| formula | symmetry | case | functional | smallest principal plasma frequency ħω_p [eV] | ω_p,mid/ω_p,max (principal values) | R(300 nm) [%] | plasmonic quality factor −ε_1/ε_2 at 300 nm | CIELAB L* | redness (a*) |
|---|---|---|---|---|---|---|---|---|---|
| SrMgSi3 | I4mm, tetragonal | wavelength: 300, thickness: 10 | PBEsol | 1.81 | 1 | 68 | 0.97 | 82 | 4 |